First-principles data

Task: estimate the the Bethe-Salpeter equation (on r2SCAN's bands, from G0W0's gap) result for Ba2BiSbO6 (R-3).
Answer: computed photon energy of the first bright exciton (counted from G0W0's gap) 4.02 eV

Task: estimate the G0W0@r2SCAN result for ScTe (P6$_{3}$/mmc) (start: r²SCAN).
Answer: lifetime of electrons at 2 eV by G0W0 1.6 fs, inelastic mean free path of electrons at 2 eV by G0W0 0.4 nm, lifetime of holes at 2 eV by G0W0 12.6 fs, inelastic mean free path of holes at 2 eV by G0W0 5.6 nm and inelastic mean free path of electrons at 5 eV by G0W0 0.5 nm

Task: estimate the r2SCAN meta-GGA result for the (110) surface of Ca2Hf3O8 (C2/m) (ending in O over O and Ca, from the bulk band edges).
Answer: surface electron affinity 1.91 eV

Q: What does PET-MAD-S 1.6 (machine-learned potential) give for LiPF$_{6}$ (001) (Fm-3m) (14.6 Å film)?
A: The surface energy is 0.16 J/m2.

Task: estimate the r2SCAN + SOC result for Na$_{3}$VO$_{4}$·3H$_{2}$O (R3).
Answer: r2SCAN gap with the coupling 4.43 eV

Q: What does r2SCAN meta-GGA give for the Ga–Ga complex (Ga$_{\mathrm{Mg}}$–Ga$_{\mathrm{Mg}}$) in rock-salt MgO?
A: The binding energy (positive if they attract) (Ga_Mg(+1) + Ga_Mg(+1) → Ga_Mg–Ga_Mg(+2)) is -0.43 eV, the binding energy (positive if they attract) (Ga_Mg(-1) + Ga_Mg(+1) → Ga_Mg–Ga_Mg(0)) is 0.43 eV and the binding energy (positive if they attract) (Ga_Mg(-1) + Ga_Mg(-1) → Ga_Mg–Ga_Mg(-2)) is -0.12 eV.

Task: estimate the PBE+D3 result for K$_{4}$Nb$_{6}$O$_{17}$ (Pna2$_{1}$) (remark: the highest of several in any direction).
Answer: LO phonon at Γ 917 cm⁻¹

Task: estimate the GGA-PBEsol result for TiNb$_{2}$Al$_{9}$ (Fmmm).
Answer: formation energy -0.42 eV/atom

Task: estimate the r2SCAN meta-GGA result for BaCu$_{3}$V$_{2}$O$_{8}$(OH)$_{2}$ (C2/m).
Answer: nearest neighbours (O–H) 1.01 Å, nearest neighbours (V–O) 1.68 Å, nearest neighbours (Cu–O) 1.88 Å and nearest neighbours (Ba–O) 2.71 Å

Q: What does r2SCAN meta-GGA give for TiRhZn (P-3m1)?
A: The absorption of a small sphere in water (400 to 700 nm) is 13 μm²/μm³ and the absorption of a small sphere in water (700 to 1350 nm) is 4.0 μm²/μm³.

Task: estimate the r2SCAN and HSE06 result for Cu2Sc2Ge4O13 (P21/m).
Answer: highest polar longitudinal frequency 1020 cm-1

Q: What does r2SCAN meta-GGA give for Cs$_{4}$Zn$_{3}$F$_{10}$ (001) (Cmce) (half a layer of F termination above Zn, from the bulk band edges)?
A: The surface electron affinity is 1.75 eV.

Q: What does AMSET without the carriers' screening of phonons (r2SCAN's bands fitted to HSE06's, with spin-orbit coupling) give for Ga4GeSb2Te (I-4) (temperature: 900, bands: hse06, carriers: electrons, doping: 19)?
A: The rate at which polar phonons scatter electrons in the pure crystal at 900 K is 20.9 per ps, the Seebeck coefficient with 10¹⁹ electrons per cm³ at 900 K by AMSET is -333 μV/K and the ratio of the best axis's peak power factor with electrons at 900 K by AMSET to the worst axis's at that doping is 1.3.

Q: What does r2SCAN meta-GGA give for Hf$_{4}$Ti$_{2}$C$_{3}$P$_{3}$ (C2/c)?
A: The plasma frequency is 4.08 eV, the rms Fermi velocity is 4.41 ×10⁵ m/s, the resistivity times mean free path is 13.6 ×10⁻¹⁶ Ω m², the lowest plasma frequency is 2.06 eV, the highest plasma frequency is 4.80 eV and the resistivity times mean free path along best axis is 9.81 ×10⁻¹⁶ Ω m².

Q: What does r2SCAN meta-GGA give for La$_{3}$CoGa$_{3}$Ge$_{2}$ (10-10) (P-62m) (12.4 Å film)?
A: The work function is 2.61 eV.

Q: What does r2SCAN meta-GGA give for Cu$_{2}$B$_{2}$Se$_{3}$S (C2)?
A: The mean Bader basin volume (Cu) is 13.7 Å³, the mean Bader basin volume (B) is 6.2 Å³, the mean Bader basin volume (Se) is 22.9 Å³ and the mean Bader basin volume (S) is 20.7 Å³.